First-principles data

| Compound | Space group | Theory | Wire-grid PER at 193 nm [dB] | Transmittance of the wire-grid polariser at a wavelength of 193 nm [%] |
|---|---|---|---|---|
| orthorhombic Mg3Te2Se | #44 | Meep, on r²SCAN+rVV10 with the gap of HSE06 | 27.0 | 28 |
| rhombohedral ScSbSe3 | #160 | Meep, on r²SCAN+rVV10 with the gap of HSE06 | 13.1 | 27 |
| monoclinic Ba3Ta2Nb4Si4O26 | #8 | Meep, on r²SCAN with the gap of HSE06 | 37.0 | 29 |